Simulation summary

## Cd3ZnSe4 (space group P-43m), (110) surface
r2SCAN meta-GGA results
surface energy: 0.37 J/m²

## RhAs(001) (space group Pnma)
r2SCAN meta-GGA results
surface energy: 0.87 J/m²

## Ca2Mg3La(110) (space group P4/mmm), thickness t = 11.0 Å
r2SCAN meta-GGA results
surface energy: 0.68 J/m²

## La2MgIrO6(010) (space group P21/c), half a layer of O termination above half a layer of O, La, O, MgIr, O, La and 2 O
r2SCAN meta-GGA results
surface energy: 1.57 J/m²

## Mg4GaSn5(110) (space group P4/mmm), thickness t = 4.7 Å
HSE06 hybrid DFT results
remark: doubtful: it includes the strain energy of another functional's geometry
surface energy: 0.50 J/m²

## Fe3Pt2Pd(110) (space group P4/mmm), thickness t = 7.6 Å
MS-PBEl results
remark: doubtful: it includes the strain energy of another functional's geometry
surface energy: 2.21 J/m²

## LaNi2In2 (space group I4/mmm), (112) surface, no spin
r2SCAN+rVV10 results
surface energy: 1.13 J/m²

## FeSbSe (space group P21/c), (100) surface, no spin
r2SCAN+rVV10 results
surface energy: 1.32 J/m²

## Ba2CaSeO6(110) (space group Fm-3m), thickness t = 5.8 Å
HISS+SOC results
remark: doubtful: it includes the strain energy of another functional's geometry
surface energy: 1.29 J/m²

## orthorhombic CuNb2O6(100), half a layer of Cu termination above O
r2SCAN meta-GGA results
surface energy: 0.78 J/m²

## CsP7(100) (space group Pbcm), P termination above 2 P
r2SCAN+rVV10 results
surface energy: 0.19 J/m²

## Bi3In3S8(10-11) (space group R-3m), half a layer of Bi termination above In
r2SCAN+rVV10 results
surface energy: 0.32 J/m²

## Zr2Ta2GaB6(11-28) (space group P-6m2)
r2SCAN meta-GGA results
surface energy: 2.78 J/m²

## ZnHfN2(001) (space group I41/amd), N termination above ZnHf
r2SCAN meta-GGA results
surface energy: 1.10 J/m²

## Hf3N4(001) (space group Cmcm)
r2SCAN meta-GGA results
surface energy: 1.53 J/m²

## GeTe2 (space group P-3m1), (11-20) surface
DFT (PBEsol) results
surface energy: 0.33 J/m²

## V2Se3(010) (space group Cm), thickness t = 5.2 Å
r2SCAN meta-GGA results
remark: doubtful: the reference from which the result counts may be unsound
surface energy: 0.04 J/m²

## BaAgGa6 (space group P4/mmm), (102) surface
r2SCAN meta-GGA results
surface energy: 0.84 J/m²

## MgNi15Si8O32 (space group C2/m), (110) surface
r2SCAN+U results
surface energy: 1.84 J/m²

## MgAuGa(30-32) (space group P-62m)
r2SCAN+rVV10 results
surface energy: 1.08 J/m²

## Hf2CuSi2(001) (space group C2/m)
r2SCAN meta-GGA results
surface energy: 1.95 J/m²

## LiNiVO4(100) (space group Imma)
r2SCAN meta-GGA results
surface energy: 1.17 J/m²

## Tl3AsS3(11-20) (space group R3m)
r2SCAN+rVV10 results
surface energy: 0.39 J/m²

## LuFe4Ge2(100) (space group P42/mnm), thickness t = 7.0 Å
r2SCAN meta-GGA results
remark: doubtful: it includes the strain energy of another functional's geometry
surface energy: 1.87 J/m²

## MnS (space group P63/mmc), (11-20) surface
r2SCAN+U results
surface energy: 0.67 J/m²

## Zr6Ga2Al(10-10) (space group P-62m), thickness t = 6.5 Å
HSEsol results
remark: doubtful: it includes the strain energy of another functional's geometry
surface energy: 2.15 J/m²

## MgLa2Y(100) (space group C2/m), thickness t = 10.5 Å
r2SCAN meta-GGA results
surface energy: 0.84 J/m²

## Fe(SO4)F (space group C2/c), (10-1) surface, ending in O over FeSO2F
r2SCAN+U results
surface energy: 0.60 J/m²

## Cd2TeSe (space group I-42d), (001) surface
r2SCAN+rVV10 results
surface energy: 0.49 J/m²

## RbLiMoO4 (space group Cc), (101) surface
r2SCAN meta-GGA results
surface energy: 0.38 J/m²

## Ra4Ta4O11(103) (space group P4/mmm)
r2SCAN meta-GGA results
surface energy: 1.11 J/m²

## Sc3C4(100) (space group P4/mnc)
r2SCAN meta-GGA results
surface energy: 1.50 J/m²